{"compound": "La₂PtP₂", "space_group": "P6₃/mmc", "method": "r2SCAN meta-GGA", "average interband ε₂ between 800 and 2500 nm": 9.3}
{"compound": "ordered TiGe₁.₅Si₀.₅", "space_group": "Pmma", "method": "r2SCAN meta-GGA", "ω_p (E ∥ a) [eV]": 3.5, "Drude plasma frequency along b [eV]": 3.3, "plasma frequency ω_p along c [eV]": 1.9}
{"compound": "Sr₃NpO₆", "space_group": "R3̄", "method": "r²SCAN+U", "number of electrons in occupied 6d states per Np atom": 1.7, "neptunium 6d band centre (filled states only, valence band top at zero) [eV]": -2.69, "number of electrons in occupied 5f states per Np atom": 3.5, "neptunium 5f band centre (filled states only, valence band top at zero) [eV]": -1.10, "number of electrons in occupied 2p states per O atom": 4.9, "oxygen 2p band centre (filled states only, valence band top at zero) [eV]": -1.58}
{"compound": "Rb₂Sc₂F₄Br₃Cl", "space_group": "I4mm", "method": "r²SCAN+D3(BJ)", "hole effective mass (harmonic mean over directions) [m0]": 1.537, "maximum zone-centre phonon frequency ω_max of the modelled cell [cm^-1]": 570.6, "mixing energy relative to RbScF₂Cl₂ and RbScF₂Br₂ in the P4/mmm structure [meV per atom]": 2.215}
{"compound": "Sc₃SbTe₃", "space_group": "I4₁32", "method": "r²SCAN+rVV10", "stiffness coefficient c11 [GPa]": 112, "stiffness coefficient c12 [GPa]": 17.9, "stiffness coefficient c44 [GPa]": 24.3}
{"compound": "Rb₃YPu₂S₆", "space_group": "C2/m", "method": "r²SCAN+rVV10", "EFG V_zz (Y) [×10²¹ V/m²]": 2.28, "η_Q(Y)": 0.03}
{"compound": "Cu₄HfTe₄", "space_group": "I4̄2m", "method": "r2SCAN meta-GGA", "static dielectric constant ε_0": 10}
{"compound": "Zn₃HgW₂O₈", "space_group": "P1", "method": "N12-SX", "computed E_g [eV]": 2.1}
{"compound": "MoTeSe", "space_group": "R3m", "method": "r²SCAN+rVV10", "molybdenum phonon band centre [cm^-1]": 215, "tellurium phonon band centre [cm^-1]": 141, "selenium phonon band centre [cm^-1]": 182}
{"compound": "MnInZrF₇", "space_group": "Cmcm", "method": "r²SCAN+U", "hole effective mass along the c axis [m0]": 7.2, "effective hole mass parallel to b [m0]": 12, "effective hole mass parallel to a [m0]": 16}
{"compound": "SrIn₄Ga₂", "space_group": "Cmmm", "method": "r2SCAN meta-GGA", "wavelength at the reflectance minimum [nm]": 480, "reflectance R(λ_dip) [%]": 70}
{"compound": "LiGaW₂O₈", "space_group": "P2/c", "method": "r²SCAN shifted to the HSE06 gap", "direct optical absorption onset E_onset at 1 μm⁻¹ [eV]": 4.75, "computed excess of the optical onset over the energy gap [eV]": 0.04, "direct optical absorption onset E_onset at 10 μm⁻¹ [eV]": 4.92, "absorption coefficient at 589 nm from direct transitions [per μm]": 0.00, "photovoltaic efficiency limit of a 0.5 μm film from direct optical transitions [%]": 0.0}
{"compound": "RhSn4", "space_group": "P3121", "method": "r2SCAN meta-GGA", "stiffness coefficient c11 [GPa]": 128, "stiffness coefficient c12 [GPa]": 56.7, "stiffness coefficient c13 [GPa]": 50.8, "stiffness coefficient c33 [GPa]": 154, "stiffness coefficient c44 [GPa]": 43.4, "stiffness coefficient c14 [GPa]": 10.0}
{"compound": "LiAg₃", "space_group": "I4/mmm", "system": "(112) face", "method": "r2SCAN meta-GGA", "surface energy γ [J m-2]": 0.8}
{"compound": "V₂FeC₂", "space_group": "Cmc2₁", "method": "DFT (PBEsol)", "formation energy from the elements [eV atom⁻¹]": -0.3}
{"compound": "TaRuBe", "space_group": "P-62m", "method": "r2SCAN meta-GGA", "unscreened plasma energy of the conduction electrons [eV]": 2.64, "lowest bare plasma energy over all polarisations [eV]": 2.30, "lowest plasmon excitation energy [eV]": 8.42, "solar absorptance at zero transmittance [%]": 46, "light transmittance τ_v of a 10 nm layer [%]": 13, "hyperbolic window width [eV]": 0.00}
{"compound": "TiZn₂Si", "space_group": "P4/mmm", "system": "biaxially strained by +1% in the (001) plane", "method": "DFT (PBEsol)", "lowest optical phonon frequency at Γ (imaginary shown as negative) [cm^-1]": 152.4}
{"compound": "cubic KCl(100)/cubic BaS(100) interface", "method": "r²SCAN+rVV10", "work per unit area to separate the interface into two free surfaces [J m-2]": 0.606, "shortest interatomic distance across the interface [angstrom]": 3.16, "dipole-induced potential shift at the interface [eV]": -0.148}
{"compound": "ZrCoPtIn", "space_group": "F4̄3m", "method": "r2SCAN meta-GGA", "cell volume per atom [A^3/atom]": 17}
{"compound": "C₂₀H₁₈N₂O₂S₂", "space_group": "P1̄", "method": "r²SCAN+rVV10", "m_e* (DOS) [m0]": 5.2, "effective density of states for electrons at T = 300 K [per cm³]": 3e+20, "spacing of the two lowest CBs [eV]": 1.87, "effective hole mass [m0]": 3.5, "hole DOS mass m_dh [m0]": 3.6, "effective DOS N_v (T = 300 K) [per cm³]": 1.7e+20}
{"compound": "MnPtGeO₆", "space_group": "P3̄1c", "method": "r²SCAN+U", "Curie temp. [K]": 37, "mean-field estimate of the ordering temperature [K]": 47, "Weiss temperature θ_W [K]": 47, "spin-wave bandwidth [meV]": 12, "magnon stiffness [meV Å²]": 32, "micromagnetic exchange constant [pJ/m]": 0.44}
{"compound": "SrZnTi2O6", "space_group": "C2/c", "method": "r2SCAN meta-GGA", "Zn NQCC (absolute value) [MHz]": 15.0, "highest nuclear quadrupole resonance frequency of zinc [MHz]": 4.34, "EFG V_zz (Ti) [×10²¹ V/m²]": -2.12, "η_Q(Ti)": 0.23, "Ti NQCC (absolute value) [MHz]": 12.7, "highest nuclear quadrupole resonance frequency of titanium [MHz]": 2.70}
{"compound": "CsRbZrO3", "space_group": "C2/c", "method": "r2SCAN meta-GGA", "Rb NQCC (absolute value) [MHz]": 17.4, "highest nuclear quadrupole resonance frequency of rubidium [MHz]": 9.68, "EFG V_zz (Zr) [×10²¹ V/m²]": -5.42, "η_Q(Zr)": 0.18, "Zr NQCC (absolute value) [MHz]": 23.1, "highest nuclear quadrupole resonance frequency of zirconium [MHz]": 6.88}
{"compound": "Immm CsS(010) on R-3c IrF3(0001)", "method": "r²SCAN+rVV10 with HSE06 band edges", "ΔE_v (film relative to the substrate) [eV]": 0.69, "ΔE_c (film relative to the substrate) [eV]": 0.16}